Simulation summary

tetragonal LaVSn (P4/nmm); DFT-r2SCAN; C11: 109 GPa; C12: 32.5 GPa; C13: 40.8 GPa; C33: 94.8 GPa; C44: 22.7 GPa; C66: 52.0 GPa
orthorhombic Ta₃Nb₃Sb₂ (Pmm2); DFT-r2SCAN; C11: 348 GPa; C12: 107 GPa; C13: 108 GPa; C22: 368 GPa; C23: 103 GPa; C33: 359 GPa
trigonal Ba₉Bi₃N₂ (P3̄m1); r2SCAN+rVV10; C11: 52.8 GPa; C12: 16.3 GPa; C13: 16.4 GPa; C33: 54.1 GPa; C44: 16.9 GPa; C14: -1.1 GPa
chalcopyrite LiInSe2 (I-42d); r2SCAN+rVV10; C11: 45.3 GPa; C12: 28.0 GPa; C13: 32.0 GPa; C33: 51.5 GPa; C44: 22.6 GPa; C66: 19.4 GPa
monoclinic Fe₃RhAs₄ (Pm); DFT-r2SCAN; C46: -5.5 GPa
stannite CuZn₂GaSe₄ (I4̄2m); DFT-r2SCAN; C11: 93.2 GPa; C12: 54.5 GPa; C13: 54.9 GPa; C33: 93.7 GPa; C44: 42.5 GPa; C66: 43.0 GPa
CoScO₃ perovskite; r2SCAN+U; C44: 83.4 GPa; C55: 163 GPa; C66: 129 GPa
Hf2Ni3CuAl2 (P3m1); DFT-r2SCAN; C11: 290 GPa; C12: 109 GPa; C13: 96.0 GPa; C33: 283 GPa; C44: 79.1 GPa; C14: 1.7 GPa
monoclinic Sc₂VO₅ (C2); r2SCAN+U; C46: -2.9 GPa
monoclinic Ce₂Br₅ (P2₁/m); r2SCAN+U; C46: -3.5 GPa
orthorhombic Ti₄AlC₂ (Cmcm); DFT-r2SCAN; C11: 337 GPa; C12: 106 GPa; C13: 92.6 GPa; C22: 288 GPa; C23: 107 GPa; C33: 288 GPa
orthorhombic In₄Sb₃P (Pmm2); r2SCAN+rVV10; C11: 87.9 GPa; C12: 22.7 GPa; C13: 39.6 GPa; C22: 89.8 GPa; C23: 39.7 GPa; C33: 71.6 GPa
triclinic C₂H₈Ag₂ClN₅O₃S₂ (P1̄); r2SCAN+rVV10; C11: 36.1 GPa; C12: 15.9 GPa; C13: 19.0 GPa; C22: 23.1 GPa; C23: 18.9 GPa; C33: 40.8 GPa
tetragonal TiIrAl₅ (P4/mmm); DFT-r2SCAN; C11: 243 GPa; C12: 51.5 GPa; C13: 83.1 GPa; C33: 230 GPa; C44: 74.5 GPa; C66: 52.9 GPa
Ba2PtIrN2 (Pmmm); DFT-r2SCAN; C44: 34.2 GPa; C55: 30.3 GPa; C66: 24.0 GPa
tetragonal Sr₂MnTe₂F₂ (P4̄m2); DFT-r2SCAN; C11: 92.2 GPa; C12: 22.3 GPa; C13: 35.1 GPa; C33: 61.4 GPa; C44: 27.9 GPa; C66: 20.1 GPa
antiperovskite Ca₃PbO (Pm3̄m); DFT-r2SCAN; C11: 117 GPa; C12: 28.3 GPa; C44: 54.7 GPa
rhombohedral Na₂TlSbCl₆ (R3); r2SCAN+rVV10; C15: -0.6 GPa
tetragonal HfNiRh₄Zn₂ (P4/mmm); DFT-r2SCAN; C11: 336 GPa; C12: 114 GPa; C13: 163 GPa; C33: 292 GPa; C44: 113 GPa; C66: 65.0 GPa
cubic Y₆MgTe₈ (Fm3̄m); r2SCAN+rVV10; C11: 146 GPa; C12: 15.6 GPa; C44: 19.3 GPa
Mg3Hf2NbN6 (C2/m); DFT-r2SCAN; C46: 37.5 GPa
orthorhombic ZrMoB₃ (Cmcm); DFT-r2SCAN; C44: 230 GPa; C55: 246 GPa; C66: 248 GPa
triclinic C₆H₅BKN₃ (P1̄); r2SCAN+rVV10; C45: 0.4 GPa; C46: 0.1 GPa; C56: 0.0 GPa
monoclinic C₇H₁₃Cl₃HgN₂ (Cc); r2SCAN+rVV10; C44: 4.5 GPa; C55: 4.8 GPa; C66: 3.5 GPa; C15: -2.5 GPa; C25: -0.5 GPa; C35: 0.3 GPa